Computed values

Within DFT-r2SCAN, orthorhombic Pt₂GaCrO₈ (space group Cmmm, No. 65) (300 K) (remark: metallic, and in good metals electrons carry most of the heat; the lattice part leaves out scattering by electrons, so may be too high) is found to have a lattice thermal conductivity (kL) of 34 W/m·K, a lattice thermal conductivity without isotope scattering of 34 W/m·K, a κ_lat (grain size 100 nm) of 17 W/m·K, a lattice thermal diffusivity of 12 mm²/s, a volumetric heat capacity at constant volume of 2.89 MJ/(m³ K) and a heat-capacity-weighted anharmonic linewidth (% of frequency) of 0.81.
Within r²SCAN+U, trigonal NiZrTeO₆ (space group P3̄1c, No. 163) (600 K) is found to have a lattice thermal conductivity (kL) of 2.4 W/m·K, a lattice thermal conductivity without isotope scattering of 2.4 W/m·K, a κ_lat (grain size 100 nm) of 2.0 W/m·K, a lattice thermal diffusivity of 0.73 mm²/s, a volumetric heat capacity at constant volume of 3.25 MJ/(m³ K) and a heat-capacity-weighted anharmonic linewidth (% of frequency) of 4.8.
Within DFT-r2SCAN, orthorhombic lithium antimonate (space group Pnna, No. 52) (300 K) is found to have a lattice thermal conductivity (kL) of 5.1 W/m·K, a lattice thermal conductivity without isotope scattering of 5.2 W/m·K, a κ_lat (grain size 100 nm) of 3.7 W/m·K, a lattice thermal diffusivity of 1.8 mm²/s, a volumetric heat capacity at constant volume of 2.79 MJ/(m³ K) and a heat-capacity-weighted anharmonic linewidth (% of frequency) of 3.6.
Within r²SCAN+rVV10, orthorhombic CsErZnSe₃ (space group Cmcm, No. 63) (600 K) is found to have an a-axis phonon thermal conductivity κph of 1.3 W/m·K, a lattice thermal conductivity along the b axis of 0.36 W/m·K and a c-axis lattice thermal conductivity of 0.76 W/m·K.